[r2SCAN + spin-orbit coupling] AsRhTi [Pnma], p-type carriers (remark: The undoped crystal's own electrons and holes change the coefficient by 10 μV/K or more up to 10²¹ per cm³ at 300 K, up to 10²¹ at 600 K and up to 10²¹ at 900 K, and the second set's often at heavier doping and lower temperature too. Those values hang on the overlap, and on giving electrons and holes the same relaxation time. r2SCAN can close a real gap. HSE06 gives these bands no gap): highest power factor over relaxation time (300 K) = 14 ×10¹⁰ W/(m K² s), highest power factor over relaxation time (600 K) = 15 ×10¹⁰ W/(m K² s), highest power factor over relaxation time (900 K) = 10 ×10¹⁰ W/(m K² s)
[r2SCAN+rVV10] Cd2MgSe4Zn [I-4]: hole mass (in the ab plane) = 0.86 m_e, hole mass (along c) = 0.87 m_e
[r²SCAN] BiO7P2 [P2_1/c]: states at the Fermi level = 0.20 per eV per atom
[r²SCAN] ScW2C3 [P63/mcm]: product of λ and the phonons' mean square energy in r2SCAN = 342 meV², logarithmic mean energy of the phonons that couple in r2SCAN = 14.8 meV
[r²SCAN] La9InAl2 [P4/mmm]: energy of formation = -0.28 eV per atom
[SevenNet-0 (machine-learned potential)] AgMg4Sc3 [P4/mmm], substitutional hafnium on the scandium site (Hf_Sc) (14-fold site), substituted fraction x = 1/12: substitution energy = 0.58 eV
[r²SCAN] GaLa2O7Sb [Imma], temp. 600 K: cubic forces at classical thermal displacements percent of harmonic = 20, four phonon percent of heat carrying phonons scattering = 18, tunnelling percent of conductivity = 35
[r²SCAN] HfRh4VZn2 [P4/mmm]: reflectance (450 nm) = 56 %, reflectance (550 nm) = 49 %, reflectance (633 nm) = 49 %, reflectance (650 nm) = 50 %
[r2SCAN with HSE06 band edges] BaGa2Ge2O8 [P2_1/c], substitutional lanthanum on the barium site (La_Ba) (remark: further charges may be stable): unpaired electrons (charge +1) = 0.00, unpaired electrons (charge 0) = 1
[r2SCAN+rVV10 with HSE06 band edges] tetragonal ScVO4(100)/chalcopyrite AgGaTe2(101) heterostructure: valence offset (film less substrate) = -3.75 eV, conduction offset (film less substrate) = -0.67 eV
[r²SCAN] CaCu3Mg2 [P6_3/mmc]: absorption of a small sphere in water (400 to 700 nm) = 24 μm²/μm³, absorption of a small sphere in water (700 to 1350 nm) = 2.8 μm²/μm³
[HSE] O6Si2V [C2/c]: theoretical least direct gap = 3.01 eV, density = 3.31 g/cm³, energy above competing phases = 71 meV/atom
[GGA-PBEsol] AuBe2GaSe4 [I-42m] (remark: doubtful): mean electronic relative permittivity = 8.986, long-wavelength refractive index (mean over directions) = 2.998
[r²SCAN] (01-18) MgY3Zn4 surface [R-3m], outermost layer Y, subsurface YMgZn4: tensile surface stress averaged over directions = 1.2 N/m
[r2SCAN shifted to the HSE06 gap] LuAP [R-3c]: onset of direct absorption at 1 per μm = 7.08 eV, theoretical onset above band gap = 0.11 eV, onset of direct absorption at 10 per μm = 7.54 eV, direct absorption at 589 nm = 0.00 per μm, efficiency of an ideal solar cell 0.5 μm thick by direct absorption = 0.0 %
[LDA] Hg3S3TeZn [R3m] (remark: doubtful: it includes the strain energy of another functional's geometry): energy of formation = -0.30 eV per atom